Simulation summary

tetragonal SrAg2As2 [I4/mmm]; DFT-r2SCAN; Sr 4d contribution to N(EF) in states per eV per Sr atom: 0.30; Ag 4d contribution to N(EF) in states per eV per Ag atom: 0.060; As 4s contribution to N(EF) in states per eV per As atom: 0.062; As 4p contribution to N(EF) in states per eV per As atom: 0.49
Y2ZnSe4 [Fd-3m], interstitial Y, in the growth that favours it most; r2SCAN+rVV10 with HSE06 band edges (remark: further charges may be stable); formation energy at the VBM for charge state +3: -2.55 eV; formation energy at the VBM for charge state +2: -1.61 eV; formation energy at the VBM for charge state +1: -0.61 eV; formation energy at the VBM for charge state 0: 0.43 eV
monoclinic Na2Ga2OSe3 [C2], +1% [010] uniaxial strain; DFT-r2SCAN; lowest zone-center optical phonon frequency (negative if imaginary): 62.14 1/cm; average high-frequency dielectric constant: 4.719; long-wavelength refractive index n∞ averaged over polarisation directions: 2.172
trigonal CaBe2P2 [P-3m1]; r2SCAN + SOC (remark: The undoped crystal's own electrons and holes change the coefficient by 10 μV/K or more up to 10¹⁸ per cm³ at 900 K, and the second set's often at heavier doping and lower temperature too. Those values hang on the gap, and on giving electrons and holes the same relaxation time. r2SCAN usually makes a gap too narrow. HSE06 gives these bands a gap of 1.36 eV); σaa/τ at zero doping and T = 600 K: 0.0012 ×10¹⁸ per Ω m s; σaa/τ at zero doping and T = 900 K: 0.051 ×10¹⁸ per Ω m s; c-axis electrical conductivity per relaxation time σ/τ of the undoped material at 600 K: 0.00032 ×10¹⁸ per Ω m s; c-axis electrical conductivity per relaxation time σ/τ of the undoped material at 900 K: 0.014 ×10¹⁸ per Ω m s
tetragonal CrAl [P4/nmm]; DFT-r2SCAN; worst-axis resistivity scaling figure of merit ρ0 × λ: 30.4 ×10⁻¹⁶ Ω m²
monoclinic SrCoAs2O7 [P21/c]; r2SCAN+U and HSE06; strongest IR peak position: 779 1/cm; intensity of the strongest IR band: 591 km/mol; total infrared intensity: 5687 km/mol; highest longitudinal-optic (LO) polar mode frequency: 930 1/cm
triclinic C10H10Cl6N2O2U [P-1]; r2SCAN shifted to the HSE06 gap + SOC; refractive index n (λ → ∞): 1.73; high-frequency dielectric constant ε∞: 2.98; refractive index at 589 nm: 1.76; static electronic birefringence: 0.258; optical birefringence at 589 nm: 0.280; reciprocal dispersive power: 31
tetragonal Nb8Ag [I4/mmm], ε_biax = -0.5% in the (001) plane; DFT-r2SCAN; D(E) averaged from about 0.2 eV below to about 0.2 eV above EF: 0.926 states/eV per atom; ΔE vs. the undeformed cell: 0.628 meV atom⁻¹; average of the two in-plane principal stresses (tension taken as positive): -1.207 GPa
Th3Pt3Sb4 [I-43d]; DD-r2SCANH with spin-orbit coupling; calculated band gap Eg: 1.2 eV
Te0.56Ge0.39P0.05 glass; r2SCAN+rVV10 (remark: a learned potential made the glass; its conductivities tend to be high); 300 K min. thermal conductivity (Cahill-Pohl): 0.30 W m⁻¹ K⁻¹; Cahill–Pohl κ_min in the high-temperature limit: 0.31 W m⁻¹ K⁻¹; longitudinal elastic wave speed: 2.59 km/s; shear sound velocity: 1.43 km/s
monoclinic Zr8Co2Zn [C2/m]; DFT-r2SCAN; ⟨ε2^inter⟩ (800–2500 nm): 45
cubic ZrMo2(111)/orthorhombic RuAl2(001) Schottky contact; r2SCAN+rVV10 with HSE06 band edges (remark: this method failed a lab check: a barrier's change between two metals on one substrate); electron barrier height: 0.783 eV; hole barrier height: -0.190 eV
rhombohedral Li2CaMgF6 [R3]; DFT-HSE06 (remark: doubtful); directional harmonic mean hole mass ⟨1/mh*⟩⁻¹: 2.488 m_0
trigonal NaMgMoF6 [P-31c]; r2SCAN+U; zz component of the Na electric-field-gradient tensor in its principal axis system: 0.114 ×10²¹ V/m²; sodium electric field gradient (EFG) asymmetry parameter: 0.00; absolute value of eQV_zz/h at the sodium nucleus: 0.287 MHz; highest NQR transition frequency for Na: 0.143 MHz; zz component of the Mg electric-field-gradient tensor in its principal axis system: 0.71 ×10²¹ V/m²; magnesium electric field gradient (EFG) asymmetry parameter: 0.00
orthorhombic Sr4Pt [Cmce]; r2SCAN+rVV10 (remark: metallic, and in good metals electrons carry most of the heat); B/G: 1.80; longitudinal elastic wave velocity (vl): 2.75 km/s; shear sound velocity: 1.55 km/s; Debye sound velocity vD: 1.73 km/s; θD: 144 K; minimum lattice thermal conductivity κ_min: 0.26 W m⁻¹ K⁻¹
ferroelectric orthorhombic hafnia, (Al(Hf) + La(Hf)) complex; DFT-HSE06 (remark: the host may rearrange around Al_Hf–La_Hf(0)); (0/2-) charge transition level above the VBM: 1.59 eV; (0/2-) charge transition level below the CBM: 4.50 eV
Cs2NiFe(CN)6 [Fm-3m]; r2SCAN and HSE06; low-frequency dielectric constant: 7
AlGaSb2(110) covered by NbS; DFT-r2SCAN; interfacial energy γ: 0.08 J/m2
Au2Ga2GeO6 [C2/m], at 9 GPa; DFT-r2SCAN (remark: without LO-TO splitting); highest-frequency Γ mode without LO–TO splitting: 741 1/cm
orthorhombic CuInSb2S5 [Cmc21]; DFT-r2SCAN; DOS-weighted average of E − E_VBM over occupied Sb 5s states: -8.78 eV; n(Sb 5p) per atom summed over filled states: 2.3; n(S 3p) per atom summed over filled states: 4.6; DOS-weighted average of E − E_VBM over occupied S 3p states: -3.40 eV
trigonal Al8P4As3Sb [P3m1], -2.25% strain along the [11-20] axis, no transverse cell relaxation; DFT-PBEsol; lowest zone-center optical phonon frequency (negative if imaginary): 32.00 1/cm
tetragonal Mg2Pd3Cu [P4/mmm]; DFT-r2SCAN; intraband plasma frequency: 5.27 eV; root mean square (RMS) electron velocity on the Fermi surface: 7.32 ×10⁵ m/s; bulk resistivity × electron mean free path: 14.4 ×10⁻¹⁶ Ω m²; ħω_p,min: 4.61 eV; maximum plasma frequency: 5.57 eV; resistivity scaling figure of merit ρλ for the best axis: 12.4 ×10⁻¹⁶ Ω m²
monoclinic bismuth disulfide [C2/m], point defect Se(S), Wyckoff position 4i (0.46, 0, 0.05); r2SCAN+rVV10 with HSE06 band edges (remark: further charges may be stable); (2+/0) charge transition level above the VBM: 0.17 eV; (2+/0) charge transition level below the CBM: 1.52 eV; (0/2-) charge transition level above the VBM: 1.39 eV; (0/2-) charge transition level below the CBM: 0.31 eV
monoclinic lithium guanidinate [P21/c]; DFT-HSE06; high-frequency dielectric constant ε∞: 2.77; refraction index: 1.66; linear birefringence: 0.098; sub-bandgap reflectance: 0.062; electronic polarizability αe: 6.19 Å³ per formula unit
Sc2Si4O11 [P-1], at 1.5 GPa; G0W0+BSE; binding energy of the first direct exciton: 1.681 eV; excitation energy of the lowest-lying bright excitonic state: 6.369 eV; RI at 589 nm (incl. excitons): 1.614
orthorhombic Mn3B4 (112) [Immm], B-terminated, with MnB beneath; DFT-r2SCAN; outward displacement of the outermost B atoms relative to the slab centre: -0.07 Å
monoclinic Mg3PdO2(BO3)2 [C2/m], calculated at 600 K; DFT-r2SCAN; upper cut-off frequency enclosing 50% of the integrated spectral thermal conductivity κ(ω) for 100 nm grains: 147 1/cm; upper cut-off frequency enclosing 90% of the integrated spectral thermal conductivity κ(ω) for 100 nm grains: 306 1/cm
SrTl2 [P63/mmc]; DFT-r2SCAN (remark: metallic, and in good metals electrons carry most of the heat); B/G: 1.61; longitudinal elastic wave velocity (vl): 2.66 km/s; shear sound velocity: 1.55 km/s; Debye sound velocity vD: 1.72 km/s; θD: 162 K; minimum lattice thermal conductivity κ_min: 0.32 W m⁻¹ K⁻¹
monoclinic La4RuPt [C2/c]; DFT-r2SCAN; worst-axis resistivity scaling figure of merit ρ0 × λ: 31.8 ×10⁻¹⁶ Ω m²
orthorhombic MgSn2O3 [Pmmn], neutral point defect V(O) (2-fold site), 24-site supercell; r2SCAN+D3(BJ); avg. 1NN radial relaxation around the defect (+ outward, − inward): -0.006 Å; largest atomic shift in the host crystal: 0.071 Å
orthorhombic YAlGeO5 [Pbam], applied [100]–[001] shear of +2.25%; LAK; calculated band gap Eg: 5.0 eV
monoclinic tin(IV) sulfite [P21/c], point defect V(O), site multiplicity 4, Wyckoff letter e, coordinates 0.27 0.16 0.21; DFT-HSE06; (2+/1+) charge transition level above the VBM: 0.96 eV; (2+/1+) charge transition level below the CBM: 3.42 eV; (1+/0) charge transition level above the VBM: 1.89 eV; (1+/0) charge transition level below the CBM: 2.49 eV; (0/1-) charge transition level above the VBM: 3.10 eV; (0/1-) charge transition level below the CBM: 1.27 eV